Calculated properties

With OFR2, we obtain for Sc3Pd2Ni [P4/mmm] (-3% uniaxial strain along [110]) (remark: doubtful) a strain energy per atom of 5.495 meV per atom.
With r2SCAN, we obtain for Ti2MnCoRh2Ga2 [P-4m2] an EFG Vzz (Ti) of -0.52 ×10²¹ V/m², an asymmetry parameter η of the Ti EFG tensor of 0.77, an absolute value of the nuclear quadrupole coupling constant of titanium of 3.12 MHz, a max. NQR freq. (Ti) of 0.626 MHz, an EFG Vzz (Mn) of 0.23 ×10²¹ V/m² and an asymmetry parameter η of the Mn EFG tensor of 0.00.
Calculations on Tl2Ca4O6(CO3) [Imm2] with r2SCAN shifted to the HSE06 gap yield a static index of refraction (electronic only) of 1.99, an electronic dielectric constant of 3.98, an index of refraction n for 589 nm light of 2.06, a double refraction at long wavelengths of 0.031, a Δn(589 nm) of 0.031 and an absorption threshold for vertical transitions at α = 1 μm⁻¹ of 3.83 eV.
With r2SCAN+rVV10, we obtain for lead gallium uranium chloride (PbGa2UCl8) [P2/m] a DOS effective mass m*_DOS (holes) of 9.2 m_0, a hole effective density of states (Nv) at 300 K of 7e+20 cm^-3, an energy offset ΔE to the next same-spin valence band of 0.00 eV and an energy spacing ΔE between the α- and β-spin valence-band tops of 0.40 eV.
Calculations on Na2Mg(SO3)2·2H2O [P-1] with HSE06 yield a computed smallest direct gap of 6.66 eV and a computed electronic band gap Eg with SOC included of 6.64 eV.
With r2SCAN+rVV10 with HSE06 band edges, we obtain for cubic GaSb (110) on top of cubic MgS (100) a valence band lineup (GaSb measured from MgS) of 1.31 eV and a conduction band lineup (GaSb measured from MgS) of -1.91 eV.
Calculations on cesium rubidium zinc iodide (CsRbZnI4) [P21/m] with r2SCAN+rVV10 yield an EFG Vzz (Cs) of 2.28 ×10²¹ V/m², an asymmetry parameter η of the Cs EFG tensor of 0.32, an absolute value of the nuclear quadrupole coupling constant of cesium of 0.189 MHz, a max. NQR freq. (Cs) of 0.040 MHz, an EFG Vzz (Rb) of -2.07 ×10²¹ V/m² and an asymmetry parameter η of the Rb EFG tensor of 0.92.
Calculations on Sc4GeAs2Se [P2/m] with r2SCAN yield a stiffness coefficient c11 of 159 GPa, a stiffness coefficient c12 of 49.2 GPa, a stiffness coefficient c13 of 54.7 GPa, a stiffness coefficient c22 of 150 GPa, a stiffness coefficient c23 of 61.6 GPa and a stiffness coefficient c33 of 146 GPa.
With r2SCAN+rVV10, we obtain for lanthanum indium selenide (La2InSe) [Cmcm] an ε2^inter(3 eV) of 5.9 and an ε2^inter(5 eV) of 8.8.
Calculations on thallium aluminum fluoride (Tl4AlF7) [C2/m] with HSE06 yield a computed band gap of 4.19 eV.
With r2SCAN, we obtain for the Mg-Cu-Ga compound MgCuGa [Pnma] an EFG Vzz (Mg) of 0.86 ×10²¹ V/m², an asymmetry parameter η of the Mg EFG tensor of 0.37, an absolute value of the nuclear quadrupole coupling constant of magnesium of 4.14 MHz, a max. NQR freq. (Mg) of 1.21 MHz, an EFG Vzz (Cu) of 2.98 ×10²¹ V/m² and an asymmetry parameter η of the Cu EFG tensor of 0.53.
Calculations on MnS3O9 [Cc] with r2SCAN+U shifted to the HSE06 gap yield a static index of refraction (electronic only) of 1.63, an electronic dielectric constant of 2.65, an index of refraction n for 589 nm light of 1.65, a double refraction at long wavelengths of 0.108, a Δn(589 nm) of 0.123 and a V-number of 33.
Calculations on amorphous Sb0.49Se0.38Ge0.13 with r2SCAN+rVV10 (remark: a learned potential made the glass) yield a density (d) of 5.433 g/cm^3, a Young's modulus of elasticity of 27.160 GPa, an average CN of 2.847, a bond length averaged over all bonds of 2.682 Å and a formation energy E_f of -0.055 eV/atom.
With r2SCAN, we obtain for CaCuAu11 [C2/m] a Drude plasma energy ħΩ_p of 5.30 eV, an rms electron group velocity at EF of 9.07 ×10⁵ m/s, a product of electrical resistivity ρ and carrier mean free path λ of 16.8 ×10⁻¹⁶ Ω m², an ωp,min of 4.78 eV, a maximum plasma frequency of 5.74 eV and a resistivity–mean free path product along the best axis of 14.8 ×10⁻¹⁶ Ω m².
With r2SCAN, we obtain for BiIF2 [P3m1] a net magnetization of 0.00 μB per atom.
With r2SCAN, we obtain for the Nb-Fe-Al compound Nb3Fe8Al [P3m1] (remark: the magnetic order is undecided) a net magnetization of 1.35 μB per atom.
With r2SCAN, we obtain for YFe2Al2B [P4/mmm] a maximum spin moment within an atomic sphere of 1.80 Bohr magnetons and a total energy of the lowest non-AM ordering minus that of the lowest AM ordering of -100 meV per magnetic atom.
With r2SCAN, we obtain for samarium copper germanide (SmCu2Ge2) [I4/mmm] an ε2^inter(3 eV) of 13 and an ε2^inter(5 eV) of 10.
With r2SCAN, we obtain for MgIn2HfO6 [R3] a shear modulus of 74.2 GPa, a Young's modulus of elasticity of 194 GPa, a ν of 0.31, a theoretical density of 7.26 g/cm^3, an incompressibility K of 165 GPa and an elastic anisotropy (universal index) of 0.18.
With DD-RSH-CAM, we obtain for the Li_i defect in platinum disulphide [R-3m] an ε(+1/0) − Ev of 1.33 eV and an Ec − ε(+1/0) of 0.39 eV.
Calculations on P vacancy in Na2Ge3P3 [C2/m] (site 4i at 0.25 0 0.8) with r2SCAN with HSE06 band edges yield an unpaired electron number in the q = +1 state of 0.00, an unpaired electron number in the q = 0 state of 1 and an unpaired electron number in the q = -1 state of 0.00.
With r2SCAN, we obtain for lutetium cobalt silicide (LuCo2Si2) [I4/mmm] a bulk elastic modulus of 167 GPa.
With strained cells' stresses (r2SCAN+rVV10), we obtain for ordered GeSe0.5S0.5 [R3m] (temperature: 600, bands: hse06, carriers: holes, doping: 19) a longitudinal modulus used as AMSET input of 64 GPa.
With DD-RSH-CAM, we obtain for the H_i defect in pucherite (bismuth vanadium tetraoxide) an ε(+1/0) − Ev of 1.90 eV and an Ec − ε(+1/0) of 2.61 eV.